AgAlC4P2N2 [Cmm2] was studied in PET-OMAD-S (machine-learned potential), where its unit cell volume (20 atoms) equals 545.7 Å³.

Within BEEF-vdW, Ga1 S2 Sb1 [P2/c] is found to have a cell volume V of 180.8 Å³ and a number of atoms in the cell of 8.

Within PBEsol, Al1 Ga1 Mg1 Pd5 [I4mm] is found to have a unit cell volume (16 atoms) of 232.7 Å³.

Within r²SCAN+rVV10, inverse spinel CuFe2O4 [Imma] is found to have a unit cell volume of 290.4 Å³ and a number of atoms in the cell of 28.

Within r2SCAN, SrLaMnN4 [P21/m] is found to have a unit cell volume (14 atoms) of 219.2 Å³.

beta-DyH2 was studied in TM, where its conventional cell volume equals 145.1 Å³ and its number of formula units Z equals 4.

ordered In0.25Al0.75As [I4/mmm] was studied in PET-MAD-S 1.6 (machine-learned potential), where its cell volume V (16 atoms) equals 312.4 Å³ and its volume per atom equals 19.53 Å³.

Cd1 Hg3 S3 Se1 [P1] was studied in MACE-MPA-0 (machine-learned potential), where its cell volume equals 223.0 Å³, its number of atoms in the cell equals 8 and its volume per atom equals 27.87 Å³.

Cu3 Si2 Y1 [Cmmm] was studied in PBEsol, where its volume of the unit cell equals 172.2 Å³, its number of atoms in the cell equals 12 and its volume per atom equals 14.35 Å³.

Be1 Mg5 Ni1 Se8 [Immm] was studied in PBEsol, where its unit cell volume (30 atoms) equals 599.3 Å³.

Within r2SCAN, AlAsO4 [I41md] is found to have a unit cell volume (Z = 4) of 215.0 Å³.

Cr1 Na8 O6 [P63cm] was studied in PBE+U, where its unit cell volume equals 447.6 Å³, its number of formula units Z equals 2 and its volume per atom equals 14.92 Å³.

Pt1 Rh3 [I4/mmm] was studied in HSE06, where its volume of the unit cell (8 atoms) equals 111.1 Å³ and its volume per atom equals 13.89 Å³.

Ge1 Mg2 O6 Ti1 [R3] was studied in PBE, where its conventional cell volume (hexagonal axes) equals 309.0 Å³ and its number of formula units Z equals 3.

Fe1 In5 Y3 [P-62m] was studied in LDA (remark: not the ground state), where its cell volume (Z = 1) equals 197.6 Å³.

Within revTPSS, lawrencite (FeCl2) [R-3m] (remark: it relaxed far from the starting structure) is found to have a cell volume (hexagonal axes) of 237.4 Å³ and a number of atoms in the cell of 9.

Within r2SCAN, Ir1 O6 Ra2 Rb1 [P21/c] is found to have a unit-cell volume of 355.0 Å³ and a number of atoms in the cell of 20.

Within r²SCAN+rVV10, o'-P2O5 is found to have a volume of the conventional unit cell (28 atoms) of 317.0 Å³.

I1 N1 U1 [P4/nmm] was studied in rVV10, where its cell volume (Z = 2) equals 146.9 Å³.

Cr3 Sn1 [Pm-3n] was studied in PBEsol, where its conventional cell volume equals 106.1 Å³ and its number of formula units Z equals 2.

Na1 S4 Zr2 [R-3m] was studied in r²SCAN+rVV10, where its unit cell volume (hexagonal axes) equals 438.7 Å³ and its number of atoms in the cell equals 21.

Fr1 Li1 Mg1 Se1 Te1 [C2221] was studied in PBEsol, where its unit cell volume (20 atoms) equals 614.0 Å³.

C28H28Cl6Fe2N4O2S2 [P-1] was studied in r²SCAN+rVV10, where its unit cell volume equals 789.8 Å³ and its number of atoms in the cell equals 72.

Mn1 S2 Te1 [R-3m] was studied in LDA, where its unit-cell volume (hexagonal axes) equals 222.5 Å³ and its number of formula units Z equals 3.

LaCuZr2N4 [Cmcm] was studied in r2SCAN, where its cell volume (Z = 4) equals 412.8 Å³ and its volume per atom equals 12.90 Å³.

Ti4C [Cmmm] was studied in r2SCAN, where its volume of the conventional unit cell (10 atoms) equals 150.5 Å³ and its volume per atom equals 15.05 Å³.

N4 Th3 [R-3m] was studied in HSE06, where its volume of the conventional unit cell (hexagonal axes) equals 352.8 Å³ and its number of atoms in the cell equals 21.

Cl6 K1 Rb2 Sc1 [Fm-3m] was studied in r²SCAN+rVV10, where its cell volume (Z = 4) equals 1234 Å³.

MgZn3O4 [R3m] was studied in r2SCAN, where its cell volume V (hexagonal axes) equals 283.3 Å³, its number of formula units Z equals 3 and its volume per atom equals 11.80 Å³.

Within PET-OMat-S (machine-learned potential), Ba1 O3 Sb1 [C2/m] is found to have a unit-cell volume of 315.0 Å³, a number of atoms in the cell of 20 and a volume per atom of 15.75 Å³.

Within r2SCAN, Co2 La1 O5 Sr1 [P4/mmm] is found to have a conventional cell volume of 113.8 Å³ and a number of atoms in the cell of 9.

Within SevenNet-l3i5+D3(BJ) (machine-learned potential), chalcopyrite AgInTe2 is found to have a unit cell volume of 534.9 Å³ and a number of atoms in the cell of 16.